| Crystal | Symmetry | Case | Functional | Remark | Result | observed |
|---|---|---|---|---|---|---|
| InCuNb2 | P4/mmm | - | r2SCAN meta-GGA | - | average atomic basin volume of niobium from Bader analysis 16.7 Å³; average atomic basin volume of copper from Bader analysis 15.6 Å³; average atomic basin volume of indium from Bader analysis 19.4 Å³ | - |
| Sr6MnIn(BO3)6 | P-1 | - | r2SCAN+U | - | rms displacement u_rms of Sr along [100] at T = 298 K 0.083 Å; b-axis RMS displacement of Sr at 298 K 0.083 Å; rms displacement of Sr along c at 298 K 0.084 Å; rms displacement u_rms of Mn along [100] at T = 298 K 0.067 Å; b-axis RMS displacement of Mn at 298 K 0.066 Å; rms displacement of Mn along c at 298 K 0.073 Å | - |
| BiInKCs | R3m | at 2 GPa | LAK | - | hole effective mass (harmonic mean over directions) 0.576 m_0 | - |
| orthorhombic Zr3AlN(001)/orthorhombic ScGe2(021) interface | - | - | r2SCAN+rVV10 | - | W_sep 2.70 J m-2; shortest film–substrate distance 2.49 Å; ΔΦ (Zr3AlN relative to ScGe2) -0.74 eV | - |
| Ru2NdP2 | I4/mmm | - | r2SCAN meta-GGA | - | L* 71; a* (CIELAB colour) 0.00; b* (CIELAB color) 0.00; metric chroma C*_ab 0.00 | - |
| Zn3Fe5 | Cmmm | - | r2SCAN with spin–orbit coupling | - | spin magnetisation 1.51 T | - |
| ZnSc6S2 | P-62m | - | r2SCAN meta-GGA | - | formation energy from the elements -0.85 eV/atom | - |
| Sn3In3La2(111) surface | Pmmm | - | r2SCAN meta-GGA | - | work function Φ 3.61 eV | - |
| 3R-RhAgO2 | - | point defect Cd_{Ag} | r2SCAN with HSE06 band edges | further charges may be stable | N_unpaired (q = +1) 0.00; N_unpaired (q = 0) 1 | - |
| Bi6SnLa2 | C2/m | - | r2SCAN+rVV10 | - | tin 5p occupation number per atom 2.3; barycentre of the filled part of the Sn 5p band referenced to the Fermi energy -2.51 eV; bismuth 6s occupation number per atom 1.8; barycentre of the filled part of the Bi 6s band referenced to the Fermi energy -10.71 eV; bismuth 6p occupation number per atom 3.2; barycentre of the filled part of the Bi 6p band referenced to the Fermi energy -2.40 eV | - |
| Li2B4O7 | I41cd | - | r2SCAN meta-GGA | - | second-order elastic constant C33 48.4 GPa; second-order elastic constant C44 57.7 GPa; second-order elastic constant C66 58.4 GPa | C33 = 55.4 GPa (tetragonal), C44 = 57.3 GPa (tetragonal), C66 = 46.4 GPa (tetragonal) |
| Nb2C | P-3m1 | point defect Sr_{Nb}, 1 in 18 | r2SCAN-L | - | mean density of states in a window of roughly ±0.4 eV centred on E_F 0.546 states/eV per atom | - |